Calculated properties

Within HSE06, LiTiNO in Pmmn (remark: doubtful) is found to have a hole effective mass mh* harmonically averaged over directions of 0.366 m_e.
AuCr(SO₄)₂ in C2/m was studied in r2SCAN+U, where its E(VB) − E(VB−1) in the spin channel of the valence-band maximum equals 0.00 eV.
Within r2SCAN+rVV10 with HSE06 band edges, the SiO₂(100) [P4₁2₁2]/Sc₂O₃(110) [Ia-3] heterojunction is found to have a VBO (SiO₂ − Sc₂O₃) of -0.887 eV and a CBO (SiO₂ − Sc₂O₃) of 0.983 eV.
SrCu₂O₂ in I4₁/amd was studied in r2SCAN, where its clamped-ion dielectric permittivity ε(∞) equals 5.56, its lowest zone-centre optical mode frequency equals 57 1/cm and its max. Gamma-point phonon frequency (incl. LO/TO splitting) equals 651 1/cm.
MgHg2Zn3S6 in P3m1 was studied in HSE06, where its computed lowest direct bandgap equals 1.838 eV.
LiFe(SO4)2 in P21 was studied in r2SCAN+U, where its ΔE_hull equals 10 meV/atom and its crystal density equals 3.11 g cm⁻³.
Within PBEsol, LiScTe₂ in P-3m1 (remark: doubtful) is found to have a one-third of the trace of the high-frequency dielectric tensor of 12.50 and a mean long-wavelength refractive index of 3.535.
Within r2SCAN, Ca₂Pt₄AlSi₃ in P-4m2 is found to have a Pt 5d PDOS per atom integrated over occupied states of 9.1, an occupied Pt 5d band center relative to the Fermi level of -4.29 eV, an Al 3p PDOS per atom integrated over occupied states of 2.3, an occupied Al 3p band center relative to the Fermi level of -3.92 eV, a Si 3p PDOS per atom integrated over occupied states of 3.1 and an occupied Si 3p band center relative to the Fermi level of -4.06 eV.
C₇H₈ClNO₃S in Cc was studied in r2SCAN+rVV10, where its N 2p PDOS per atom integrated over occupied states equals 3.9, its barycentre of the filled part of the N 2p band referenced to the valence band edge Ev equals -7.10 eV, its S 3p PDOS per atom integrated over occupied states equals 1.4, its barycentre of the filled part of the S 3p band referenced to the valence band edge Ev equals -6.16 eV, its Cl 3p PDOS per atom integrated over occupied states equals 5.1 and its barycentre of the filled part of the Cl 3p band referenced to the valence band edge Ev equals -2.87 eV.
Within r2SCAN+rVV10, non-crystalline GeSbSeS (atomic ratio Ge:Sb:Se:S = 7:30:56:7) (remark: a learned potential made the glass; its conductivities tend to be high) is found to have a Cahill-Watson-Pohl minimum thermal conductivity at T = 300 K of 0.28 W/m-K, a Cahill-Pohl lower limit to the thermal conductivity at high T of 0.29 W/m-K, a longitudinal acoustic velocity of 2.36 km/s and a shear wave velocity of 1.29 km/s.
FeNi₄ in I4/m was studied in r2SCAN, where its density of states N(E) averaged over approximately EF ± 0.4 eV equals 0.935 states/eV per atom, its spin polarization near the Fermi level equals -70.22 % and its highest spin magnetic moment among all atomic sites equals 3.040 μB.
IrSnBi in F-43m was studied in r2SCAN, where its enthalpy of formation equals -0.05 eV/atom.
Within r2SCAN, Cu₃AsSe₄ in P-43m is found to have a Drude plasma frequency of 2.9 eV, a square root of the mean-square Fermi velocity of 0.46 ×10⁶ m/s, a ħω_ln of 11 meV, a λ-weighted rms phonon frequency √⟨ω²⟩ of 14 meV, an Eliashberg function moment 2∫ω α²F(ω) dω of 65 meV² and a λ-weighted median phonon energy of 9.5 meV.
Hf₂MoC₃ in P-3m1 was studied in r2SCAN, where its interband ε2 at 0.5 eV equals 6.8, its interband ε2 at 0.75 eV equals 22, its interband ε2 at 1 eV equals 63, its interband ε2 at 1.25 eV equals 43, its interband ε2 at 1.5 eV equals 27 and its interband ε2 at 2 eV equals 14.
BaHfSi₃O₉ in P-6c2 was studied in r2SCAN, where its powder d_eff equals 0.30 pm/V, its largest second-harmonic generation d coefficient for all-parallel polarisations equals 0.43 pm/V and its Miller δ equals 0.050 pm/V.
A phosphorus dopant on a nitrogen site in non-crystalline SiN₁.₃₃₃ (mean value for the sites sampled) was studied in HSE06 (remark: this method failed its lab check in oxides; a learned potential made the glass), where its charge-state transition level (+1/0) referenced to the VBM equals 1.09 eV and its charge-state transition level (+1/0) under the CBM equals 3.12 eV.